Simulation summary

NaMn$_5$Cl$_{12}$ [C2/m, #12]; r2SCAN+U+rVV10; magnetic moment 1.33 μ_B/atom
CuSnTe$_2$ [R$\bar{3}$m, #166]; DFT (LDA); density of states within about 0.2 eV of the Fermi energy 0.395 states/eV per atom; average Fermi velocity 7.597 10⁵ m/s
NiGe [P4/nmm, #129], biaxially strained by -3% in the (110) plane; HISS; lowest optical phonon frequency at Γ (imaginary shown as negative) 116.5 cm^-1
3R-WS2 [R3m], F on S's site, site 3a at 0 0 0.42, in the growth that favours it most; r2SCAN+rVV10 with HSE06 band edges; E$_{form}$ (E$_F$ at midgap) 1.82 eV
Th$_2$OsSi$_3$ [Fmmm, #69]; DFT (r2SCAN); n(Th 6d) per atom summed over filled states 2.8; normalized first moment of the occupied Th 6d projected density of states about E$_F$ -2.71 eV; n(Th 5f) per atom summed over filled states 0.5; normalized first moment of the occupied Th 5f projected density of states about E$_F$ -1.76 eV; n(Os 5d) per atom summed over filled states 7.2; normalized first moment of the occupied Os 5d projected density of states about E$_F$ -2.43 eV
YSc$_2$In [Immm, #71]; DFT (r2SCAN); volume-normalised absorption cross-section of a small spherical particle in water over 400–700 nm 19 μm²/μm³; volume-normalised absorption cross-section of a small spherical particle in water over 700–1350 nm 6.7 μm²/μm³
SrY$_2$GeN$_4$ [Cmcm, #63], positive charge carriers (holes); HSE06 + SOC; Seebeck coefficient S at T = 600 K and doping concentration 1e+18 cm⁻³ 706 μV K⁻¹; Seebeck coefficient S at T = 600 K and doping concentration 1e+19 cm⁻³ 508 μV K⁻¹; Seebeck coefficient S at T = 600 K and doping concentration 1e+20 cm⁻³ 318 μV K⁻¹; Seebeck coefficient S at T = 600 K and doping concentration 1e+21 cm⁻³ 150 μV K⁻¹
Ba3MoO6 [C2/m]; DFT (r2SCAN); m$_e$* 0.88 m₀